{"compound": "ordered Hf₀.₂₅Zr₀.₅Ti₀.₂₅N", "space_group": "P6̄m2", "method": "DFT-r2SCAN", "unit cell volume [Å³]": 90.62, "number of atoms in the cell": 8}
{"compound": "Rh2O3(II)-type Fe2O3", "space_group": "Pbcn", "method": "DFT-PBEsol", "remark": "doubtful", "volume of the conventional unit cell (Z = 4) [Å³]": 163.5}
{"compound": "strontium hydroxyfluoride", "space_group": "Cm", "method": "r²SCAN+rVV10", "cell volume V [Å³]": 477.2, "number of formula units Z": 10}
{"compound": "AlRuCo₄", "space_group": "C2/m", "method": "DFT-r2SCAN", "unit cell volume [Å³]": 143.8, "number of atoms in the cell": 12, "volume per atom [Å³]": 11.98}